First-principles data

Within r2SCAN+rVV10, SrZrBi₂ in No. 166 is found to have an unscreened free-electron (Drude) plasma energy of 2.37 eV, a smallest principal value of unscreened ħω_p of 1.93 eV, a lowest-energy plasmon of 11.88 eV, a solar absorptance at zero transmittance of 56 %, a luminous transmittance T_lum for a 10 nm thin film of 43 % and a hyperbolic window width of 0.00 eV.
Within DFT (r2SCAN), Sc₅Mg₂Ag₂Zn in No. 127 is found to have an unscreened free-electron (Drude) plasma energy of 2.79 eV, a smallest principal value of unscreened ħω_p of 2.43 eV, a lowest-energy plasmon of 11.85 eV, a localised surface plasmon Q factor (−ε1/ε2) for 633 nm light of 0.31, a solar absorptance at zero transmittance of 40 % and a luminous transmittance T_lum for a 10 nm thin film of 31 %.
Hf₃Al in No. 194 was studied in DFT (r2SCAN), where its unscreened free-electron (Drude) plasma energy equals 2.34 eV, its smallest principal value of unscreened ħω_p equals 1.89 eV, its lowest-energy plasmon equals 17.17 eV, its solar absorptance at zero transmittance equals 42 %, its luminous transmittance T_lum for a 10 nm thin film equals 24 % and its hyperbolic window width equals 0.00 eV.
Within DFT (r2SCAN), SrPt2SnGe in P4/nmm is found to have an unscreened free-electron (Drude) plasma energy of 4.80 eV, a smallest principal value of unscreened ħω_p of 3.30 eV, a lowest-energy plasmon of 13.42 eV, a localised surface plasmon Q factor (−ε1/ε2) for 633 nm light of 0.55, a solar absorptance at zero transmittance of 37 % and a luminous transmittance T_lum for a 10 nm thin film of 33 %.
Within DFT (r2SCAN), Ca2RuRhGe2 in P-4m2 is found to have an unscreened free-electron (Drude) plasma energy of 2.69 eV, a smallest principal value of unscreened ħω_p of 1.85 eV, a lowest-energy plasmon of 14.25 eV, a solar absorptance at zero transmittance of 52 %, a luminous transmittance T_lum for a 10 nm thin film of 30 % and a hyperbolic window width of 0.00 eV.
Pt₂AgIn in No. 65 was studied in DFT (r2SCAN), where its unscreened free-electron (Drude) plasma energy equals 6.13 eV, its smallest principal value of unscreened ħω_p equals 4.76 eV, its localised surface plasmon Q factor (−ε1/ε2) for 633 nm light equals 0.30, its solar absorptance at zero transmittance equals 38 %, its luminous transmittance T_lum for a 10 nm thin film equals 26 % and its hyperbolic window width equals 0.00 eV.
Y₄Pd₁₂Si in No. 229 was studied in DFT (r2SCAN), where its unscreened free-electron (Drude) plasma energy equals 2.46 eV, its lowest-energy plasmon equals 10.15 eV, its solar absorptance at zero transmittance equals 45 %, its luminous transmittance T_lum for a 10 nm thin film equals 18 % and its average interband dielectric loss factor ε″ over the 800–2500 nm band equals 31.
CaCuIn in Pnma was studied in DFT (r2SCAN), where its unscreened free-electron (Drude) plasma energy equals 3.68 eV, its smallest principal value of unscreened ħω_p equals 3.09 eV, its lowest-energy plasmon equals 11.48 eV, its localised surface plasmon Q factor (−ε1/ε2) for 633 nm light equals 0.36, its solar absorptance at zero transmittance equals 37 % and its luminous transmittance T_lum for a 10 nm thin film equals 24 %.
LaYNiCu in Amm2 was studied in DFT (r2SCAN), where its unscreened free-electron (Drude) plasma energy equals 3.69 eV, its smallest principal value of unscreened ħω_p equals 3.13 eV, its lowest-energy plasmon equals 12.17 eV, its localised surface plasmon Q factor (−ε1/ε2) for 633 nm light equals 0.20, its solar absorptance at zero transmittance equals 39 % and its luminous transmittance T_lum for a 10 nm thin film equals 27 %.
Within r2SCAN+rVV10, Y₄ZnSe₂ in No. 12 is found to have an unscreened free-electron (Drude) plasma energy of 2.79 eV, a smallest principal value of unscreened ħω_p of 2.20 eV, a lowest-energy plasmon of 13.12 eV, a localised surface plasmon Q factor (−ε1/ε2) for 633 nm light of 0.05, a solar absorptance at zero transmittance of 52 % and a luminous transmittance T_lum for a 10 nm thin film of 42 %.
Within DFT (r2SCAN), Hf₂Pd₂Cu₂InAl in No. 115 is found to have an unscreened free-electron (Drude) plasma energy of 4.03 eV, a smallest principal value of unscreened ħω_p of 3.80 eV, a lowest-energy plasmon of 13.61 eV, a localised surface plasmon Q factor (−ε1/ε2) for 633 nm light of 0.25, a solar absorptance at zero transmittance of 48 % and a luminous transmittance T_lum for a 10 nm thin film of 38 %.
Within DFT (r2SCAN), ZrCuAs₂ in No. 129 is found to have an unscreened free-electron (Drude) plasma energy of 4.44 eV, a smallest principal value of unscreened ħω_p of 2.48 eV, a lowest-energy plasmon of 18.41 eV, a solar absorptance at zero transmittance of 44 %, a luminous transmittance T_lum for a 10 nm thin film of 22 % and a hyperbolic window width of 0.00 eV.
TiRhIrIn in No. 216 was studied in DFT (r2SCAN), where its unscreened free-electron (Drude) plasma energy equals 3.08 eV, its lowest-energy plasmon equals 13.99 eV, its solar absorptance at zero transmittance equals 49 %, its luminous transmittance T_lum for a 10 nm thin film equals 24 % and its average interband dielectric loss factor ε″ over the 800–2500 nm band equals 25.
Sr₂PtAgAl₄ in No. 38 was studied in DFT (r2SCAN), where its unscreened free-electron (Drude) plasma energy equals 4.29 eV, its smallest principal value of unscreened ħω_p equals 3.62 eV, its lowest-energy plasmon equals 12.51 eV, its localised surface plasmon Q factor (−ε1/ε2) for 633 nm light equals 0.33, its solar absorptance at zero transmittance equals 41 % and its luminous transmittance T_lum for a 10 nm thin film equals 39 %.
Within DFT (r2SCAN), YbCoGa₅ in No. 123 is found to have an unscreened free-electron (Drude) plasma energy of 4.29 eV, a smallest principal value of unscreened ħω_p of 3.42 eV, a lowest-energy plasmon of 14.89 eV, a solar absorptance at zero transmittance of 41 %, a luminous transmittance T_lum for a 10 nm thin film of 15 % and a hyperbolic window width of 0.00 eV.
Within DFT (r2SCAN), Ca2AuN in Cmcm is found to have an unscreened free-electron (Drude) plasma energy of 1.84 eV, a smallest principal value of unscreened ħω_p of 0.27 eV, a lowest-energy plasmon of 1.01 eV, an optical transparency window width ΔE above the plasmon of 0.00 eV, a solar absorptance at zero transmittance of 58 % and a luminous transmittance T_lum for a 10 nm thin film of 32 %.